| Compound | Method | Remark | Valence offset (film less substrate) [eV] | Conduction offset (film less substrate) [eV] |
|---|---|---|---|---|
| SrMg2Sb2(0001) (P-3m1) grown on SrCaGe(001) (Pnma) | r2SCAN+rVV10 with HSE06 band edges | - | -0.772 | -0.334 |
| Ga2O3(0001) (R-3c) grown on AlSb(111)B (F-43m) | r2SCAN+rVV10 with HSE06 band edges | - | -3.74 | -0.66 |
| Tm2O2S(0001) (P-3m1) grown on CuGaS2(101) (I-42d) | r2SCAN+rVV10 with HSE06 band edges | 4f levels left out | -0.876 | 1.07 |
| BaSe(100) (Fm-3m) grown on BaSe3(001) (P-421m) | r2SCAN+rVV10 with HSE06 band edges | - | 0.723 | 1.53 |